r2SCAN predicts that V3Cr3B4 (space group Amm2) has a compression modulus of 294 GPa.

r2SCAN with HSE06 band edges gives the largely disordered Al₃Ir–a-HfO₂ interface, with 2 O/nm² at the interface (remark: a learned potential made the glass; doubtful) a barrier height Φ_Bp of 4.394 eV.

r2SCAN gives K₂OHBr (space group P2₁/m, No. 11) an elastic stiffness constant C44 of 17.3 GPa, an elastic stiffness constant C55 of 7.8 GPa, an elastic stiffness constant C66 of 6.4 GPa, an elastic stiffness constant C15 of 2.6 GPa, an elastic stiffness constant C25 of -2.3 GPa and an elastic stiffness constant C35 of -3.9 GPa.

r2SCAN predicts that ScFe4Al8 (space group I4/mmm) has a Sc c-axis RMS displacement at 298 K of 0.078 Å, a root-mean-square displacement of scandium perpendicular to the c axis at 298 K of 0.080 Å, a Fe c-axis RMS displacement at 298 K of 0.061 Å, a root-mean-square displacement of iron perpendicular to the c axis at 298 K of 0.063 Å, an Al c-axis RMS displacement at 298 K of 0.077 Å and a root-mean-square displacement of aluminum perpendicular to the c axis at 298 K of 0.073 Å.

r2SCAN+U predicts that CaMnO3 (space group Pnma) (at 600 K) has a frequency at 50% cumulative lattice thermal conductivity for 100 nm grains of 109 1/cm and a frequency at 90% cumulative lattice thermal conductivity for 100 nm grains of 352 1/cm.

r2SCAN+rVV10 predicts that PtLiH₂F₈ (space group P1̄, No. 2) has a distance to the convex hull of 27 meV atom⁻¹, a cohesive energy of 3.43 eV/atom, a volumetric mass density of 4.54 g/cm³ and a SOC-corrected formation energy of -1.820 eV/atom.

r2SCAN gives Sc4MgPdZn2 (space group R-3m) an EFG tensor eigenvalue V_zz for Mg of -0.60 ×10²¹ V/m², a η of the EFG at Mg of 0.00, a magnitude of e²qQ/h at the Mg site of 2.88 MHz, a highest ν_NQR(Mg) of 0.865 MHz, an EFG tensor eigenvalue V_zz for Pd of 5.30 ×10²¹ V/m² and a η of the EFG at Pd of 0.00.

HSE06 predicts that GaInS₂Se (space group Cm, No. 8) (+1.5% equibiaxial strain in (001)) has a lowest zone-center optical phonon frequency (negative if imaginary) of 38.41 1/cm.

r2SCAN gives L12 Ni₃Fe an EFG tensor eigenvalue V_zz for Fe of 0.00 ×10²¹ V/m², an EFG tensor eigenvalue V_zz for Ni of 0.91 ×10²¹ V/m², a η of the EFG at Ni of 0.00, a magnitude of e²qQ/h at the Ni site of 3.55 MHz and a highest ν_NQR(Ni) of 1.78 MHz.

r2SCAN predicts that Pd₅Te (space group Cmmm, No. 65) has an intensity reflection coefficient at 450 nm of 58 %, an intensity reflection coefficient at 550 nm of 64 %, an intensity reflection coefficient at 633 nm of 64 % and an intensity reflection coefficient at 650 nm of 64 %.

r2SCAN+U predicts that MnFeSi2O6 (space group C2/c) has an elastic stiffness constant C44 of 64.6 GPa, an elastic stiffness constant C55 of 34.3 GPa, an elastic stiffness constant C66 of 54.7 GPa, an elastic stiffness constant C15 of 27.0 GPa, an elastic stiffness constant C25 of 24.2 GPa and an elastic stiffness constant C35 of 39.1 GPa.

r2SCAN+rVV10 gives a bilayer with In2Se3-oct on top of hafnium nitride chloride a binding energy between the layers of 12.17 meV/Å^2, an interlayer distance of 3.454 Å and an interface dipole Δ of 0.089 eV.

r2SCAN gives chalcopyrite CuAlSe2 (space group I-42d) a S11 + S12 at 0 K of 12.1 1/TPa, an elastic compliance constant s13 at T = 0 K of -7.22 1/TPa and an elastic compliance constant s33 at T = 0 K of 18.8 1/TPa.

r2SCAN with spin–orbit coupling predicts that CuAsO4 (space group C2/c) has a hole-band spin splitting of 0.00 meV, a valence-band spin-splitting constant of 0.00 eV Å, a conduction-band spin splitting of 0.00 meV and a spin-splitting coefficient α_CB of 0.00 eV Å.

r2SCAN gives ZrRuC (space group P-62m) an ε_2 at 0.5 eV excluding the intraband (Drude) term of 12, an ε_2 at 0.75 eV excluding the intraband (Drude) term of 9.9, an ε_2 at 1 eV excluding the intraband (Drude) term of 19, an ε_2 at 1.25 eV excluding the intraband (Drude) term of 14, an ε_2 at 1.5 eV excluding the intraband (Drude) term of 18 and an ε_2 at 2 eV excluding the intraband (Drude) term of 19.

PBEsol predicts that Cs₂FrI₃F₆ (space group C2/m, No. 12) has an effective mass of electrons of 0.90 m_e.

r2SCAN with spin–orbit coupling predicts that cubic perovskite CsYbF3 (space group Pm-3m) (remark: The undoped crystal's own electrons and holes change the coefficient by 10 μV/K or more up to 10²¹ per cm³ at 300 K, up to 10²¹ at 600 K and up to 10²¹ at 900 K, and the second set's often at heavier doping and lower temperature too. Those values, of which some even have their sign reversed, hang on the gap, and on giving electrons and holes the same relaxation time. r2SCAN can close a real gap. HSE06 gives these bands a gap of 1.18 eV; The holes are so heavy that they may hop rather than move in bands, which the calculation assumes) has a S_undoped(300 K) with DOS scattering of -69 uV/K, a S_undoped(600 K) with DOS scattering of -32 uV/K and a S_undoped(900 K) with DOS scattering of -26 uV/K.

r2SCAN gives Hg8MgCdSe8Te2 (space group C2) a mixing enthalpy with respect to Imm2 Hg₄CdSe₄Te and Imm2 Hg₄MgSe₄Te of 0.285 meV atom⁻¹.

r2SCAN gives the dimolybdenum boride/InAlAs₂ (001) interface a γ_int of 1.61 J/m2.

PBEsol predicts that Rh₂OsTa (space group C2/m, No. 12) has a cell volume per atom of 14 Å³ per atom.

r2SCAN gives AlAu₂Mg (space group P6₃/mmc, No. 194) a real relative permittivity (n² − k²) at 633 nm of -3.0 and an imaginary permittivity ε″ at 633 nm of 21.

r2SCAN+U+rVV10 gives VTl₂Br₄Cl₂ (space group C2/m, No. 12) a Bader volume averaged over Tl sites of 30.1 Å³, a Bader volume averaged over V sites of 9.0 Å³, a Bader volume averaged over Br sites of 31.5 Å³ and a Bader volume averaged over Cl sites of 26.9 Å³.

r2SCAN+rVV10 with HSE06 band edges gives the cobalt disilicide (110)/Ga₇Te₁₀ (011̄2) contact (remark: this method failed a lab check: a barrier's change between two metals on one substrate) a barrier height Φ_Bn of 1.05 eV and a barrier height Φ_Bp of 0.435 eV.

PBEsol with spin–orbit coupling predicts that B33 NiHf has a resistivity ρ at 300 K of 31 μΩ·cm.